r²SCAN+U run on Ba3NiO4 [R-3] finished: isochoric heat capacity (50 K) = 57.6 J/(mol K), isochoric heat capacity (100 K) = 114.4 J/(mol K), isochoric heat capacity (200 K) = 160.8 J/(mol K), isochoric heat capacity (298 K) = 178.4 J/(mol K), isochoric heat capacity (600 K) = 193.6 J/(mol K), isochoric heat capacity (1000 K) = 197.6 J/(mol K)
DFT-r2SCAN run on Ag₃CrS₄ [I-42m] finished: energy above hull = 120 meV/atom, cohesive energy = 3.29 eV/atom, states at Fermi level = 0.35 per eV per atom, unenhanced Sommerfeld coefficient = 6.56 mJ/(mol K²), density = 4.80 g/cm³
PBEsol+DMFT run on TiW₃C₂N₂ [P3m1] finished: electronic heat capacity coefficient γ = 9.720 mJ/(mol K²)
DFT-r2SCAN run on Ba2MgZn [P4/mmm] finished: energy above hull = 35 meV/atom, cohesive energy = 1.92 eV/atom, states at Fermi level = 0.72 per eV per atom, unenhanced Sommerfeld coefficient = 6.76 mJ/(mol K²), density = 4.02 g/cm³
DFT-r2SCAN run on HfTi₄In [Cmmm] finished: energy above hull = 45 meV/atom, cohesive energy = 4.67 eV/atom, states at Fermi level = 0.91 per eV per atom, unenhanced Sommerfeld coefficient = 12.90 mJ/(mol K²), density = 7.14 g/cm³, formation energy with spin-orbit coupling = -0.093 eV/atom
DFT-r2SCAN run on Ca₂MgCu₄Ga₃ [P-4m2] finished: energy above hull = 62 meV/atom, cohesive energy = 3.28 eV/atom, states at Fermi level = 0.45 per eV per atom, unenhanced Sommerfeld coefficient = 10.7 mJ/(mol K²), density = 5.22 g/cm³
r²SCAN+U run on α-manganese sulphate (MnSO4) finished: vibrational entropy (50 K) = 7.8 J/(mol K), vibrational entropy (100 K) = 30.0 J/(mol K), vibrational entropy (200 K) = 73.2 J/(mol K), vibrational entropy (298 K) = 108.6 J/(mol K), vibrational entropy (600 K) = 189.0 J/(mol K), vibrational entropy (1000 K) = 258.0 J/(mol K) [lab value: standard entropy = 26.8 cal/(mol K) (298 K, calorimetry)]
DFT-r2SCAN run on Rh5IrGa6 [Immm] finished: energy above hull = 0.0 meV/atom, cohesive energy = 4.96 eV/atom, states at Fermi level = 0.36 per eV per atom, unenhanced Sommerfeld coefficient = 10.2 mJ/(mol K²), density = 11.46 g/cm³, formation energy with spin-orbit coupling = -0.674 eV/atom
DFT-r2SCAN run on Fe₃RhPt₄ [Pmma] finished: energy above hull = 28 meV/atom, cohesive energy = 5.55 eV/atom, states at Fermi level = 0.61 per eV per atom, unenhanced Sommerfeld coefficient = 11.52 mJ/(mol K²), density = 15.47 g/cm³, formation energy with spin-orbit coupling = -0.268 eV/atom
DFT-r2SCAN run on Hf₃Ti₂Al₃ [P6₃/mcm] finished: energy above hull = 14 meV/atom, cohesive energy = 5.29 eV/atom, states at Fermi level = 0.86 per eV per atom, unenhanced Sommerfeld coefficient = 16.24 mJ/(mol K²), density = 7.91 g/cm³, formation energy with spin-orbit coupling = -0.390 eV/atom
DFT-r2SCAN run on CoSn₆Sb [C2/m] finished: energy above hull = 158 meV/atom, cohesive energy = 3.22 eV/atom, states at Fermi level = 0.36 per eV per atom, unenhanced Sommerfeld coefficient = 6.72 mJ/(mol K²), density = 6.64 g/cm³, formation energy with spin-orbit coupling = 0.135 eV/atom
r²SCAN+U run on MgW₂O₆ [Pmn2₁] finished: isochoric heat capacity (50 K) = 20.7 J/(mol K), isochoric heat capacity (100 K) = 64.8 J/(mol K), isochoric heat capacity (200 K) = 134.1 J/(mol K), isochoric heat capacity (298 K) = 170.1 J/(mol K), isochoric heat capacity (600 K) = 207.0 J/(mol K), isochoric heat capacity (1000 K) = 217.8 J/(mol K)